{"compound": "Os4PtBe3", "space_group": "P4/mmm", "method": "DFT (r2SCAN)", "enthalpy of formation [eV per atom]": -0.28}
{"compound": "(1 0 0)-oriented LaPtSi3 surface", "space_group": "I4mm", "method": "RPBE", "RPBE adsorption energy of H [eV]": 0.01, "E_ads of CH3 (RPBE) [eV]": 0.74, "ΔE_H* − ΔE_CH3* from RPBE [eV]": -0.73}
{"compound": "phosphoryl nitride", "space_group": "Pna21", "method": "hybrid DFT (HSE06)", "theoretical min. direct gap [eV]": 6.79, "ρ_calc [g cm⁻³]": 2.66, "E_compound − E_competing phases [meV/atom]": 14}
{"compound": "wurtzite MnO", "space_group": "P63mc", "method": "DFT (r2SCAN)", "largest atom-resolved magnetic moment [μB]": 3.88, "μ_0M_s [T]": 0.00, "magnetic energy difference ΔE = E_other − E_FM (lowest-energy other order) [meV per magnetic atom]": -225, "expt.": "MnO (Fm-3m): ordered moment 4.79 μB (for Mn)"}
{"compound": "Pd3Tl2Se2", "space_group": "R-3m", "method": "PBEsol, fully quasi-harmonic", "average linear CTE at 300 K from full quasi-harmonic PBEsol calculations [ppm/K]": 25.0}
{"compound": "K2NiIO6", "space_group": "P1", "system": "double counting: following, kelvin: 600", "method": "PBEsol+DMFT at 600 K, paramagnetic", "paramagnetic DFT+DMFT gap [eV]": 0.3, "largest long-time local moment (z component, paramagnetic DMFT) [μB]": 1.0, "largest DMFT instantaneous local moment m_inst along the spin quantisation axis [μB]": 1.37}
{"compound": "sodium metagermanate", "space_group": "Cmc21", "system": "(001) in-plane biaxial strain of +2.25%", "method": "DFT (PBEsol)", "conduction-band effective mass [m_0]": 0.42}
{"compound": "CaNi5Si3", "space_group": "P4/mmm", "method": "DFT (r2SCAN)", "enthalpy of formation [eV per atom]": -0.56}
{"compound": "NbWMo2S8", "space_group": "Pm", "system": "ultrathin sheet, 1-layer-thick film", "method": "PBE+D3(BJ)", "cleavage energy [J m⁻²]": 0.59}
{"compound": "SrAcAlGeO6", "space_group": "F-43m", "method": "hybrid DFT (HSE06)", "magnetization M [Bohr magnetons per atom]": 0.00}
{"compound": "Sc2CBr2", "space_group": "P-3m1", "method": "HSE06+D3", "theoretical electronic band gap [eV]": 1.42}
{"compound": "InSbSe", "space_group": "P3m1", "method": "r2SCAN+rVV10", "conduction-band effective mass [m_0]": 0.06}
{"compound": "ordered SrMg1.5Cd0.5As2", "space_group": "Cm", "method": "the Wannier-Mott model (on r2SCAN's masses and permittivity)", "Wannier-Mott exciton radius [Å]": 44.5, "exciton binding energy E_b (Wannier–Mott model) [eV]": 0.020}
{"compound": "CdSnSiO5", "space_group": "C2/c", "method": "a calculation of effective masses (r2SCAN on HSE06's structure, without spin-orbit coupling)", "minimum eigenvalue of the hole effective-mass tensor [m_0]": 2.92, "m_h* along the heaviest direction [m_0]": 7.20, "splitting between the top two valence bands at the VBM [eV]": 0.25, "minimum energy separation to the next conduction band for states near the CBM [eV]": 3.13, "smallest separation ΔE_min to the next band for near-edge hole states [eV]": 0.01}
{"compound": "ordered NaIn0.5Ga0.5Te2", "space_group": "I-4", "method": "DFT (r2SCAN)", "ρ_calc [g cm⁻³]": 4.26, "crystal binding energy relative to isolated atoms [eV per atom]": 2.79}
{"compound": "NaMn3O6", "space_group": "P1", "method": "DFT (PBE)", "magnetization M [Bohr magnetons per atom]": 0.20}
{"compound": "WC-type hafnium monosulfide", "method": "MACE-MPA-0 (machine-learned potential)", "remark": "without LO-TO splitting", "maximum zone-center phonon frequency (no LO-TO splitting) [cm^-1]": 272}
{"compound": "ordered Ga0.5Al0.5Sb", "space_group": "P-4m2", "method": "DFT (PBEsol)", "length of lattice vector a [Å]": 4.350, "lattice constant c [Å]": 6.125, "ρ_calc [g cm⁻³]": 4.875, "mean distance to the closest neighbouring atom [Å]": 2.657}
{"compound": "magnesium indium selenide", "space_group": "R-3m", "method": "DFT (r2SCAN)", "electronic dielectric constant": 6.33}
{"compound": "Mg2Si", "space_group": "Fm-3m", "system": "-2.4% biaxial strain in the (001) plane", "method": "hybrid DFT (HSE06)", "theoretical direct gap E_g,dir [eV]": 2.664, "expt.": "unstrained Mg2Si (fluorite, Fm-3m): smallest direct gap 2.1 eV (Γ15 to Γ1 transition, from optical spectra)"}
{"compound": "KCa2YO4", "space_group": "Fmm2", "method": "DFT (r2SCAN)", "theoretical min. direct gap [eV]": 3.57}
{"compound": "trilithium antimonide", "space_group": "Fm-3m", "method": "GW (G0W0 from PBE)", "theoretical electronic band gap [eV]": 1.35, "expt.": "band gap 1.25 eV (β)"}
{"compound": "K2TiNiH6", "space_group": "P4/mmm", "method": "r2SCAN+rVV10, from the optical spectrum", "Drude plasma frequency [eV]": 3.42}
{"compound": "Ga2NAs", "space_group": "P3m1", "system": "substitutional germanium impurity at the arsenic site (site 1 of 2), with 12.5% germanium", "method": "DFT (PBE)", "length of lattice vector a [Å]": 3.609, "lattice constant c [Å]": 12.27, "mean dopant-site bond length (CN = 4) [Å]": 2.413, "relative variation of the volume per atom [%]": -0.434}
{"compound": "NaAlSiO4", "space_group": "I-4", "method": "DFT (PBEsol)", "largest squared coupling factor of the thickness-shear mode [%]": 16.4, "largest transverse piezoelectric stress coefficient e31,f of a film clamped in plane [C/m²]": 0.92, "maximum energy harvesting figure of merit e31,f²/ε [GPa]": 12.8}
{"compound": "Ti3AlC4", "space_group": "Immm", "method": "DFT (r2SCAN)", "ρ_calc [g cm⁻³]": 4.59, "E_compound − E_competing phases [meV/atom]": 299, "crystal binding energy relative to isolated atoms [eV per atom]": 6.50, "DOS at the Fermi level [per eV per atom]": 0.43}
{"compound": "double perovskite La2FeCrO6", "space_group": "R-3", "method": "r2SCAN+U", "ρ_calc [g cm⁻³]": 6.68, "E_compound − E_competing phases [meV/atom]": 13}
{"compound": "rhombohedral yttrium oxide fluoride", "method": "PET-OMAD-S (machine-learned potential)", "K_0 [GPa]": 137}
{"compound": "ordered TiTa0.5Nb0.5C2", "space_group": "P4/mmm", "method": "MACE-MPA-0 (machine-learned potential)", "remark": "without LO-TO splitting", "maximum zone-center phonon frequency (no LO-TO splitting) [cm^-1]": 667}
{"compound": "PbHBr", "space_group": "P4/nmm", "method": "hybrid DFT (HSE06)", "theoretical min. direct gap [eV]": 2.59}
{"compound": "rock-salt columbium carbide", "space_group": "Fm-3m", "method": "DFT (PBEsol)", "intrinsic resistivity at 300 K [μΩ·cm]": 17.9, "expt.": "resistivity 35 μΩ cm (cubic (A1))"}
{"compound": "copper monoxide", "system": "ultrathin sheet, constrained to the SnO lattice", "method": "DFT (PBEsol)", "remark": "doubtful", "vertical height h between the lowest and highest atoms [Å]": 0.626}